Calculated properties

Within r²SCAN, Hf2CoCu (P4/mmm) is found to have a sizes of spin moments (with spin-orbit coupling, Hf) of 0.21 μB, a sizes of spin moments (with spin-orbit coupling, Co) of 1.49 μB and a net spin moment (with spin-orbit coupling) of 0.49 μB per formula unit.
Within r²SCAN, RhAsP (P2_1/c) (at 600 K) is found to have a lattice thermal conductivity of 17 W/(m K), an isotopically pure lattice thermal conductivity of 17 W/(m K), a lattice thermal conductivity in 100 nm grains of 10 W/(m K), a lattice thermal diffusivity of 7.0 mm²/s, an isochoric heat capacity of 2.46 MJ/(m³ K) and a heat capacity weighted anharmonic linewidth percent of frequency of 0.71.
FrSbBrF3 (P-1) was studied in r²SCAN shifted to the HSE06 gap, where its refractive index at 589 nm (at 47° from a) equals 1.68, its refractive index at 589 nm (at 46° from b) equals 1.84 and its refractive index at 589 nm (at 32° from c) equals 1.85.
Within r²SCAN, CaZr2Pd9 (P4/mmm) is found to have a unscreened plasma energy of free electrons of 3.61 eV, a lowest plasmon of 9.20 eV, a sunlight absorbed by an opaque piece of 46 %, a daylight through a 10 nm film of 10 %, a width of hyperbolic range of 0.00 eV and a mean interband ε2 from 800 to 2500 nm of 11.
Within r²SCAN, AgAs3O8 (C2/m) is found to have an energy of formation of -1.1 eV/atom.
P2TeSe6 (R3) (at 300 K) was studied in r²SCAN+rVV10, where its lattice thermal conductivity equals 1.0 W/(m K), its isotopically pure lattice thermal conductivity equals 1.0 W/(m K), its lattice thermal conductivity in 100 nm grains equals 0.81 W/(m K), its lattice thermal diffusivity equals 0.72 mm²/s, its isochoric heat capacity equals 1.42 MJ/(m³ K) and its heat capacity weighted anharmonic linewidth percent of frequency equals 2.1.
Rb2PdIBr3 (Amm2) was studied in r²SCAN, where its r2SCAN gap without the coupling equals 1.23 eV.
Within r²SCAN, EuNi2As2 (I4/mmm) is found to have a unscreened plasma energy of free electrons of 3.77 eV, a lowest plasmon of 16.65 eV, a plasmonic quality −ε1/ε2 at 633 nm of 0.26, a sunlight absorbed by an opaque piece of 45 %, a daylight through a 10 nm film of 40 % and a width of hyperbolic range of 0.00 eV.